Simulation summary

formula  symmetry  system  theory  remark  conduction-band effective mass [mₑ]
SrZnNi2F8  Cmmm  -  r2SCAN+U  -  41.00
Cl4 Ra1 Sr1  P4/mmm  -  r2SCAN+rVV10  -  0.49
Al1 B1 O3  Pnma  -  r²SCAN  -  1.10
MgSnPAs  I212121  -  DFT-LDA  -  0.08
MgNiSiO4  Pnma  -  r2SCAN+U  -  15.00
Ag1 F11 Nb2  Ibam  -  r²SCAN  -  7.20
O4 Pb3  Pbam  -  r²SCAN  -  0.56
β-NaFeO2-type ZnGeN2  -  +2% axial strain in the [001] direction  PBEsol+D3(BJ)  -  0.17
Bi2 Na3 S6 Sb1  C2/m  -  r²SCAN  -  0.29
Sr4SeTe3  Cmmm  +2.4% uniaxial strain along [100], other dimensions held  GLLB-SC  doubtful  0.39
O1 S1 Y1  Cmce  -  r²SCAN  doubtful  0.54
Au2SnSSe2  Cmc21  -  DFT-LDA  -  0.41
Ca1 Cu2 F8 Sr1  I422  -  r²SCAN  -  3.10
Gd3Al5O12  Ia-3d  -  r²SCAN  -  2.50
Cu1 Hg1 O8 Pu2  Pm  -  r²SCAN  -  15.00
Ce1 N2 Np1 Te1  I4mm  -  r²SCAN  -  39.00
Mg1 Te5 Zn4  P3m1  -  r2SCAN+rVV10  -  0.15
Ge1 Na1 Sb1  P63mc  -  HSEsol+SOC  -  0.23
Na1 S4 Sr1 Ta1  P21/m  -  r2SCAN+rVV10  -  1.10
NaSnSbTe3  P3m1  -  r2SCAN+rVV10  -  0.21
Ca3 N2 O1 Zn1  P4/mmm  -  TM  -  1.04
C3H5N3S  P21/c  -  r2SCAN+rVV10  -  4.80
tetragonal CaTiO3  I4/mcm  -  TASK  doubtful  0.86
Ca3 Cr2 O8  C2  -  r2SCAN+U  -  8.40